Simulation summary

the manganese selenide MnSe (P-3m1) was studied in r²SCAN+rVV10, where its maximum local moment m_max equals 4.26 μB, its saturation magnetization equals 0.00 T and its ferromagnetic stabilization energy relative to the lowest competing magnetic order equals -124 meV per magnetic atom. Within r²SCAN+rVV10, BaMn2GeTe (I4mm) is found to have a maximum local moment m_max of 3.97 μB, a saturation magnetization of 0.00 T and a ferromagnetic stabilization energy relative to the lowest competing magnetic order of -292 meV per magnetic atom. Within r2SCAN meta-GGA, the strontium copper zinc hydride Sr3Cu3ZnH (R3m) is found to have a maximum local moment m_max of 0.03 μB, a saturation magnetization of 0.04 T, a magnitude of the spin polarisation P at the Fermi energy of 12 % and a ferromagnetic stabilization energy relative to the lowest competing magnetic order of 11 meV per magnetic atom. Within r2SCAN meta-GGA, Ba4Fe3ZrO12 (P4/mmm) is found to have a maximum local moment m_max of 3.33 μB, a saturation magnetization of 0.54 T, a magnitude of the spin polarisation P at the Fermi energy of 99 % and a ferromagnetic stabilization energy relative to the lowest competing magnetic order of 20 meV per magnetic atom. Within r²SCAN+U, SrLaCuFeO5 (Pmm2) is found to have a maximum local moment m_max of 3.76 μB, a saturation magnetization of 0.00 T and a ferromagnetic stabilization energy relative to the lowest competing magnetic order of -326 meV per magnetic atom. Within r2SCAN meta-GGA, CoWN2 (P63/mmc) is found to have a maximum local moment m_max of 2.43 μB and a ferromagnetic stabilization energy relative to the lowest competing magnetic order of -11.1 meV per magnetic atom. Within DFT (PBE), the silver copper manganese oxide Ag2CuMnO4 (C2/m) is found to have a maximum local moment m_max of 2.39 μB, a saturation magnetization of 0.00 T and a ferromagnetic stabilization energy relative to the lowest competing magnetic order of -2 meV per magnetic atom. Within r²SCAN+rVV10, the barium chromium telluride BaCr2Te2 (I4/mmm) is found to have a maximum local moment m_max of 3.85 μB, a saturation magnetization of 0.00 T and a ferromagnetic stabilization energy relative to the lowest competing magnetic order of -375 meV per magnetic atom. the potassium vanadium chloride KVCl3 (P63/mmc) was studied in PBE+U, where its maximum local moment m_max equals 2.45 μB, its saturation magnetization equals 0.00 T and its ferromagnetic stabilization energy relative to the lowest competing magnetic order equals -91 meV per magnetic atom. MnSnO2(OH)2 (Fdd2) was studied in r²SCAN+rVV10, where its maximum local moment m_max equals 4.20 μB, its saturation magnetization equals 0.00 T and its ferromagnetic stabilization energy relative to the lowest competing magnetic order equals -22 meV per magnetic atom. Within r2SCAN meta-GGA, Sr2MgMn2Bi2O2 (I4/mmm) is found to have a maximum local moment m_max of 4.12 μB, a saturation magnetization of 0.00 T and a ferromagnetic stabilization energy relative to the lowest competing magnetic order of -341 meV per magnetic atom. Within r²SCAN+U, Co4OBr6 (F-43m) is found to have a maximum local moment m_max of 2.48 μB, a saturation magnetization of 0.00 T and a ferromagnetic stabilization energy relative to the lowest competing magnetic order of -36.1 meV per magnetic atom. Within r2SCAN meta-GGA, the lithium cobalt selenide LiCo2Se2 (I4/mmm) is found to have a maximum local moment m_max of 2.17 μB, a saturation magnetization of 0.00 T, a magnitude of the spin polarisation P at the Fermi energy of 0.0 % and a ferromagnetic stabilization energy relative to the lowest competing magnetic order of -14 meV per magnetic atom. Within r2SCAN meta-GGA, SrPbAlNbO6 (Imm2) is found to have a maximum local moment m_max of 0.71 μB, a saturation magnetization of 0.00 T and a ferromagnetic stabilization energy relative to the lowest competing magnetic order of -6 meV per magnetic atom. Within r2SCAN meta-GGA, the thorium chromium boride ThCrB4 (Pbam) is found to have a maximum local moment m_max of 1.46 μB, a saturation magnetization of 0.00 T, a magnitude of the spin polarisation P at the Fermi energy of 0.0 % and a ferromagnetic stabilization energy relative to the lowest competing magnetic order of -10 meV per magnetic atom. 1T-Gd2CBr2 was studied in r²SCAN+rVV10, where its maximum local moment m_max equals 6.95 μB, its saturation magnetization equals 1.34 T and its ferromagnetic stabilization energy relative to the lowest competing magnetic order equals 0.0 meV per magnetic atom.